{"formula": "BaB₂Se₄", "sg": "#66", "case": "Br on the Se site (BrSe), crystallographic site 8l, atomic coordinates 0.25, 0.89, 0", "xc": "r2SCAN+rVV10 with HSE06 band edges", "photoluminescence linewidth at room temperature for recombination of a valence-band hole with the defect in charge state 0 [eV]": 0.35}
{"formula": "Ba₂HfO₄", "sg": "#139", "case": "vacant O site (VO), Wyckoff 4e, x = 0, y = 0, z = 0.16", "xc": "r2SCAN with HSE06 band edges", "remark": "further charges may be stable", "photoluminescence linewidth at room temperature for recombination of a valence-band hole with the defect in charge state +1 [eV]": 0.51}
{"formula": "ordered CaHf₀.₅Zr₀.₅O₃", "sg": "#14", "case": "Er on the Ca site (ErCa)", "xc": "r2SCAN with HSE06 band edges", "remark": "further charges may be stable", "photoluminescence linewidth at room temperature for recombination of a valence-band hole with the defect in charge state 0 [eV]": 0.65}
{"formula": "Rb₂AgNbS₄", "sg": "#70", "case": "interstitial S (Sᵢ)", "xc": "r2SCAN+rVV10 with HSE06 band edges", "remark": "further charges may be stable", "photoluminescence linewidth at room temperature for recombination of a conduction-band electron with the defect in charge state +1 [eV]": 0.33}
{"formula": "TiGeO₄", "sg": "#65", "case": "Al on the Ti site (AlTi)", "xc": "r2SCAN with HSE06 band edges", "remark": "further charges may be stable", "photoluminescence linewidth at room temperature for recombination of a conduction-band electron with the defect in charge state 0 [eV]": 0.65}
{"formula": "Na2BeB2O5", "sg": "C2/c", "case": "Al on Be's site", "xc": "r2SCAN with HSE06 band edges", "photoluminescence linewidth at room temperature for recombination of a valence-band hole with the defect in charge state 0 [eV]": 1.13}
{"formula": "chalcopyrite CdSiP₂", "case": "O on the P site (OP)", "xc": "r2SCAN with HSE06 band edges", "remark": "further charges may be stable", "photoluminescence linewidth at room temperature for recombination of a valence-band hole with the defect in charge state -1 [eV]": 0.33}
{"formula": "Sr₃B₆O₁₁F₂", "sg": "#4", "case": "vacant O site (VO), Wyck. 2a, frac. coords. 0.31 0.02 0.69", "xc": "r2SCAN with HSE06 band edges", "remark": "further charges may be stable", "photoluminescence linewidth at room temperature for recombination of a valence-band hole with the defect in charge state +1 [eV]": 1.17}
{"formula": "IrS₂", "sg": "#62", "case": "F on the S site (FS), Wyckoff 4c, x = 0.49, y = 0.25, z = 0.72", "xc": "r2SCAN with HSE06 band edges", "photoluminescence linewidth at room temperature for recombination of a valence-band hole with the defect in charge state 0 [eV]": 0.19}
{"formula": "Ca2SnO4", "sg": "Pbam", "case": "interstitial Sn", "xc": "DD-RSH-CAM", "remark": "further charges may be stable", "photoluminescence linewidth at room temperature for recombination of a valence-band hole with the defect in charge state +3 [eV]": 0.86}
{"formula": "zinc blende AlP", "sg": "#216", "case": "Ti on the Al site (TiAl)", "xc": "r2SCAN with HSE06 band edges", "photoluminescence linewidth at room temperature for recombination of a valence-band hole with the defect in charge state 0 [eV]": 0.26}
{"formula": "Ba₄La₃F₁₇", "sg": "#1", "case": "Y on the Ba site (YBa), Wyck. 1a, frac. coords. 0.43 0.84 0.7", "xc": "r2SCAN with HSE06 band edges", "photoluminescence linewidth at room temperature for recombination of a valence-band hole with the defect in charge state 0 [eV]": 0.72}
{"formula": "Ca4MgSi2N6", "sg": "Fddd", "case": "N vacancy, site 16f at 0.12 0.49 0.12", "xc": "r2SCAN with HSE06 band edges", "photoluminescence linewidth at room temperature for recombination of a valence-band hole with the defect in charge state 0 [eV]": 0.58}
{"formula": "Ba2MgB6O12", "sg": "R-3", "case": "Be on B's site", "xc": "r2SCAN with HSE06 band edges", "remark": "further charges may be stable", "photoluminescence linewidth at room temperature for recombination of a conduction-band electron with the defect in charge state 0 [eV]": 0.75}
{"formula": "CsSb(PO₄)₂", "sg": "#147", "case": "vacant Cs site (VCs)", "xc": "r2SCAN with HSE06 band edges", "remark": "further charges may be stable", "photoluminescence linewidth at room temperature for recombination of a conduction-band electron with the defect in charge state 0 [eV]": 0.87}
{"formula": "2H-SiC", "sg": "P63mc", "case": "B on C's site", "xc": "HSE", "remark": "further charges may be stable", "photoluminescence linewidth at room temperature for recombination of a conduction-band electron with the defect in charge state 0 [eV]": 0.44}
{"formula": "m-ZrO₂", "case": "Mg at an interstitial site (Mgᵢ)", "xc": "HSE", "remark": "further charges may be stable", "photoluminescence linewidth at room temperature for recombination of a valence-band hole with the defect in charge state +1 [eV]": 0.63}
{"formula": "α-Li₃BO₃", "case": "Ge on the B site (GeB)", "xc": "r2SCAN with HSE06 band edges", "remark": "further charges may be stable", "photoluminescence linewidth at room temperature for recombination of a valence-band hole with the defect in charge state -1 [eV]": 0.81}
{"formula": "Sr3WN4", "sg": "Pmn21", "case": "Li on Sr's site, site 2a at 0 0.14 0", "xc": "r2SCAN with HSE06 band edges", "remark": "further charges may be stable", "photoluminescence linewidth at room temperature for recombination of a conduction-band electron with the defect in charge state 0 [eV]": 0.38}
{"formula": "IrP₂", "sg": "#14", "case": "vacant Ir site (VIr)", "xc": "r2SCAN with HSE06 band edges", "remark": "further charges may be stable", "photoluminescence linewidth at room temperature for recombination of a valence-band hole with the defect in charge state -1 [eV]": 0.20}
{"formula": "Zn₂Te₃O₈", "sg": "#15", "case": "Sm on the Te site (SmTe), Wyck. 8f, x/a = 0.14, y/b = 0.2, z/c = 0.05", "xc": "r2SCAN with HSE06 band edges", "remark": "further charges may be stable", "photoluminescence linewidth at room temperature for recombination of a conduction-band electron with the defect in charge state 0 [eV]": 0.62}
{"formula": "Rb₂Cd(SeO₃)₂", "sg": "#166", "case": "N on the O site (NO)", "xc": "r2SCAN with HSE06 band edges", "photoluminescence linewidth at room temperature for recombination of a conduction-band electron with the defect in charge state 0 [eV]": 0.59}
{"formula": "SiSe₂", "sg": "#140", "case": "Mn on the Si site (MnSi)", "xc": "r2SCAN+rVV10 with HSE06 band edges", "remark": "further charges may be stable", "photoluminescence linewidth at room temperature for recombination of a conduction-band electron with the defect in charge state 0 [eV]": 0.37}
{"formula": "Ba₃(VO)₂(PO₄)₄", "sg": "#2", "case": "F on the O site (F_O), 2i position, fractional coordinates 0.27, 0.69, 0.98", "xc": "r2SCAN with HSE06 band edges", "remark": "further charges may be stable", "photoluminescence linewidth at room temperature for recombination of a valence-band hole with the defect in charge state 0 [eV]": 0.68}